[r2SCAN meta-GGA] WRhPt2 in I-4m2: reflectance (450 nm) = 65 %, reflectance (550 nm) = 65 %, reflectance (633 nm) = 60 %, reflectance (650 nm) = 60 %
[r2SCAN meta-GGA] Sc4PtZn3 in P4/mmm: reflectance (450 nm) = 40 %, reflectance (550 nm) = 47 %, reflectance (633 nm) = 51 %, reflectance (650 nm) = 52 %
[r2SCAN meta-GGA] Cu4Au in Immm: reflectance (450 nm) = 58 %, reflectance (550 nm) = 65 %, reflectance (633 nm) = 70 %, reflectance (650 nm) = 71 %
[r2SCAN meta-GGA] Au3InGaSb in P2_1/m: reflectance (450 nm) = 74 %, reflectance (550 nm) = 77 %, reflectance (633 nm) = 78 %, reflectance (650 nm) = 78 %
[r2SCAN meta-GGA] Ti4GeSi in P4/mcc: reflectance (450 nm) = 51 %, reflectance (550 nm) = 52 %, reflectance (633 nm) = 54 %, reflectance (650 nm) = 54 %
[r2SCAN meta-GGA] LaCu4P3 in P4/nmm: reflectance (450 nm) = 53 %, reflectance (550 nm) = 51 %, reflectance (633 nm) = 48 %, reflectance (650 nm) = 48 %
[r2SCAN meta-GGA] IrPd2Al4 in Cmmm: reflectance (450 nm) = 41 %, reflectance (550 nm) = 54 %, reflectance (633 nm) = 53 %, reflectance (650 nm) = 53 %
[r2SCAN meta-GGA] Y2ZrIr2In3 in Amm2: reflectance (450 nm) = 51 %, reflectance (550 nm) = 55 %, reflectance (633 nm) = 56 %, reflectance (650 nm) = 56 %
[r2SCAN meta-GGA] SrNi4In in F-43m: reflectance (450 nm) = 40 %, reflectance (550 nm) = 59 %, reflectance (633 nm) = 68 %, reflectance (650 nm) = 69 %
[r2SCAN meta-GGA] ZrFe6Sn6 in P6/mmm: reflectance (450 nm) = 48 %, reflectance (550 nm) = 55 %, reflectance (633 nm) = 54 %, reflectance (650 nm) = 54 %
[r2SCAN meta-GGA] YNiSiC in P4/nmm: reflectance (450 nm) = 39 %, reflectance (550 nm) = 41 %, reflectance (633 nm) = 40 %, reflectance (650 nm) = 42 %
[r2SCAN meta-GGA] VRuRh in P6_3/mmc: reflectance (450 nm) = 70 %, reflectance (550 nm) = 69 %, reflectance (633 nm) = 71 %, reflectance (650 nm) = 70 %
[r2SCAN meta-GGA] Ni2PtZn in P4/mmm: reflectance (450 nm) = 63 %, reflectance (550 nm) = 61 %, reflectance (633 nm) = 64 %, reflectance (650 nm) = 65 %
[r2SCAN meta-GGA] YNi3Ga2 in P6/mmm: reflectance (450 nm) = 46 %, reflectance (550 nm) = 59 %, reflectance (633 nm) = 65 %, reflectance (650 nm) = 64 %
[r2SCAN meta-GGA] Mg2PdGa3 in Pmm2: reflectance (450 nm) = 72 %, reflectance (550 nm) = 74 %, reflectance (633 nm) = 73 %, reflectance (650 nm) = 73 %
[r²SCAN+rVV10] FrInTe in Cmcm: reflectance (450 nm) = 29 %, reflectance (550 nm) = 24 %, reflectance (633 nm) = 20 %, reflectance (650 nm) = 20 %